Calculated properties

non-crystalline Hf0.83Al0.17O1.775N0.093 by r2SCAN+rVV10 (remark: a learned potential made the glass) => mean Born charge (Al) 3.06 e, mean Born charge (Hf) 4.94 e, mean Born charge (N) -2.97 e, mean Born charge (O) -2.45 e
non-crystalline Ge12Sb19Te38Se31 by r2SCAN+rVV10 (remark: a learned potential made the glass) => mean Born charge (Ge) 2.45 e, mean Born charge (Sb) 3.25 e, mean Born charge (Se) -1.89 e, mean Born charge (Te) -0.86 e
non-crystalline (HfO2)0.492(SiO2)0.391(Al2O3)0.117 by r2SCAN+rVV10 (remark: a learned potential made the glass) => mean Born charge (Al) 2.92 e, mean Born charge (Hf) 4.61 e, mean Born charge (O) -2.03 e, mean Born charge (Si) 3.43 e
amorphous Hf52Y48 oxide by r2SCAN+rVV10 (remark: a learned potential made the glass) => mean Born charge (Hf) 4.81 e, mean Born charge (O) -2.47 e, mean Born charge (Y) 3.85 e
non-crystalline Hf0.52Sc0.24Si0.17Al0.07O0.738N0.738 by r2SCAN+rVV10 (remark: a learned potential made the glass) => mean Born charge (Al) 2.82 e, mean Born charge (Hf) 4.74 e, mean Born charge (N) -3.04 e, mean Born charge (O) -2.54 e, mean Born charge (Sc) 3.78 e, mean Born charge (Si) 3.30 e
amorphous Ta37Hf35Ge22W6 oxide by r2SCAN+rVV10 (remark: a learned potential made the glass) => mean Born charge (Ge) 3.83 e, mean Born charge (Hf) 5.07 e, mean Born charge (O) -2.26 e, mean Born charge (Ta) 5.67 e, mean Born charge (W) 5.56 e
non-crystalline N50Si40H10 (mass density 2.869 g cm⁻³) by r2SCAN+rVV10 (remark: a learned potential made the glass) => mean Born charge (H) -0.06 e, mean Born charge (N) -2.50 e, mean Born charge (Si) 3.14 e
amorphous Zr50Pb25Ti25 oxide by r2SCAN+rVV10 (remark: a learned potential made the glass) => mean Born charge (O) -2.63 e, mean Born charge (Pb) 3.17 e, mean Born charge (Ti) 4.78 e, mean Born charge (Zr) 5.24 e
glassy Ta0.6Zr0.32Ba0.08O2.22 by r2SCAN+rVV10 (remark: a learned potential made the glass) => mean Born charge (Ba) 2.96 e, mean Born charge (O) -2.49 e, mean Born charge (Ta) 5.98 e, mean Born charge (Zr) 5.33 e
an amorphous solid of 66.8% SiO2, 33.2% Li2O by moles by r2SCAN+rVV10 (remark: a learned potential made the glass) => mean Born charge (Li) 1.05 e, mean Born charge (O) -1.64 e, mean Born charge (Si) 3.05 e
non-crystalline (HfO2)0.568(Al2O3)0.235(SiO2)0.198 by r2SCAN+rVV10 (remark: a learned potential made the glass) => mean Born charge (Al) 2.94 e, mean Born charge (Hf) 4.70 e, mean Born charge (O) -2.12 e, mean Born charge (Si) 3.38 e
amorphous Hf88Mg12 oxide by r2SCAN+rVV10 (remark: a learned potential made the glass) => mean Born charge (Hf) 4.97 e, mean Born charge (Mg) 2.18 e, mean Born charge (O) -2.47 e
non-crystalline Ga23Ge10Se54S13 by r2SCAN+rVV10 (remark: a learned potential made the glass) => mean Born charge (Ga) 2.41 e, mean Born charge (Ge) 2.55 e, mean Born charge (S) -1.61 e, mean Born charge (Se) -1.10 e
non-crystalline (HfO2)0.81(SiO2)0.1(ZrO2)0.09 by r2SCAN+rVV10 (remark: a learned potential made the glass) => mean Born charge (Hf) 4.99 e, mean Born charge (O) -2.43 e, mean Born charge (Si) 3.66 e, mean Born charge (Zr) 4.99 e
non-crystalline (Al2O3)0.575(SiO2)0.346(BaO)0.079 by r2SCAN+rVV10 (remark: a learned potential made the glass) => mean Born charge (Al) 2.72 e, mean Born charge (Ba) 2.65 e, mean Born charge (O) -1.77 e, mean Born charge (Si) 3.12 e
non-crystalline Si0.56Al0.24B0.2O0.729N0.701 by r2SCAN+rVV10 (remark: a learned potential made the glass) => mean Born charge (Al) 2.72 e, mean Born charge (B) 2.03 e, mean Born charge (N) -2.17 e, mean Born charge (O) -1.84 e, mean Born charge (Si) 3.19 e
non-crystalline (ZnO)0.535(GeO2)0.278(In2O3)0.07(SnO2)0.118 by r2SCAN+rVV10 (remark: a learned potential made the glass) => mean Born charge (Ge) 3.43 e, mean Born charge (In) 3.24 e, mean Born charge (O) -1.97 e, mean Born charge (Sn) 3.95 e, mean Born charge (Zn) 2.19 e
non-crystalline Ge20Si50Se30 (at.%) by r2SCAN+rVV10 (remark: a learned potential made the glass) => mean Born charge (Ge) 0.59 e, mean Born charge (Se) -1.60 e, mean Born charge (Si) 0.71 e
non-crystalline (HfO2)0.6(ZrO2)0.289(Al2O3)0.083(La2O3)0.028 by r2SCAN+rVV10 (remark: a learned potential made the glass) => mean Born charge (Al) 2.96 e, mean Born charge (Hf) 4.95 e, mean Born charge (La) 4.30 e, mean Born charge (O) -2.45 e, mean Born charge (Zr) 5.02 e
non-crystalline (Bi2O3)0.163(TiO2)0.081(TeO2)0.756 by r2SCAN+rVV10 (remark: a learned potential made the glass) => mean Born charge (Bi) 4.37 e, mean Born charge (O) -2.28 e, mean Born charge (Te) 4.08 e, mean Born charge (Ti) 5.08 e